Compound & Functional & Remark & Result \\
\hline
Fm-3m KF(100) on P4/mmm K2PtCl4(111) & r²SCAN+rVV10 & - & work of separation W$_{sep}$ 0.130 J/m2; shortest interatomic distance across the interface 2.66 Å; interface dipole (ID) -1.03 eV \\
Mg(0001)/Ti$_5$Si$_4$(001) & r²SCAN+rVV10 & - & work of separation W$_{sep}$ 2.00 J/m2; shortest interatomic distance across the interface 2.63 Å; ΔΦ (Mg relative to Ti$_5$Si$_4$) -0.514 eV \\
Ti$_3$O(10$\bar{1}$0)/Nb$_3$B$_4$(001) & r²SCAN+rVV10 & - & work of separation W$_{sep}$ 3.88 J/m2; shortest interatomic distance across the interface 2.15 Å; ΔΦ (Ti$_3$O relative to Nb$_3$B$_4$) -0.90 eV \\
Cu(111)/Mg$_2$Si(111) & r²SCAN+rVV10 & this method failed a lab check: work of separation & work of separation W$_{sep}$ 1.72 J/m2 \\
CaTe(100)/Ga$_2$S$_3$(010) & r²SCAN+rVV10 & - & work of separation W$_{sep}$ 0.36 J/m2; shortest interatomic distance across the interface 2.60 Å \\
CuAu(101) on Si-terminated W$_5$Si$_3$(110) & r²SCAN+rVV10 & - & work of separation W$_{sep}$ 2.59 J/m2; work of adhesion W$_{ad}$ (at most 2γ_metal) 2.59 J/m2; contact angle 33 degrees; interfacial spacing d 1.64 Å \\
P63mc BeO(10-10) on Fm-3m Mg2Si(111) & r²SCAN+rVV10 & - & work of separation W$_{sep}$ 0.675 J/m2; shortest interatomic distance across the interface 2.17 Å; interface dipole (ID) -0.318 eV \\
ScSi(111)/Cu(110), fit 4 & r²SCAN+rVV10 & - & work of separation W$_{sep}$ 2.65 J/m2; shortest interatomic distance across the interface 2.26 Å; ΔΦ (ScSi relative to Cu) -0.385 eV \\
ZnSb(100)/BiI$_3$(01$\bar{1}$2) & r²SCAN+rVV10 & - & work of separation W$_{sep}$ 0.53 J/m2; shortest interatomic distance across the interface 2.78 Å \\
rhombohedral Ga$_2$O$_3$(01$\bar{1}$2)/TeO$_3$(01$\bar{1}$2), fit 2 & r²SCAN+rVV10 & - & work of separation W$_{sep}$ 2.36 J/m2; shortest interatomic distance across the interface 1.88 Å; interface dipole (ID) -2.19 eV \\
Mo$_2$C(101)/Y$_2$C(0001) & r²SCAN+rVV10 & - & work of separation W$_{sep}$ 3.09 J/m2; shortest interatomic distance across the interface 2.49 Å; ΔΦ (Mo$_2$C relative to Y$_2$C) 0.26 eV \\
RuGa$_2$(001)/InP(111)B & r²SCAN+rVV10 & - & work of separation W$_{sep}$ 1.87 J/m2; shortest interatomic distance across the interface 2.41 Å; interface dipole (ID) -0.923 eV \\
BaI$_2$(001)/GaS(0001) & r²SCAN+rVV10 & - & work of separation W$_{sep}$ 0.198 J/m2; shortest interatomic distance across the interface 3.55 Å; interface dipole (ID) 0.267 eV \\
MgTe$_2$O$_5$(001)/InAs(110) & r²SCAN+rVV10 & - & work of separation W$_{sep}$ 0.31 J/m2; shortest interatomic distance across the interface 2.28 Å; interface dipole (ID) -0.68 eV \\
hexagonal Co(0001)/hexagonal BN(0001) & r²SCAN+rVV10 & this method failed a lab check: work of separation & work of separation W$_{sep}$ 1.13 J/m2 \\
InAs(110)/ZrS$_3$(001), fit 2 & r²SCAN+rVV10 & - & work of separation W$_{sep}$ 0.233 J/m2; shortest interatomic distance across the interface 3.35 Å; interface dipole (ID) 0.0408 eV \\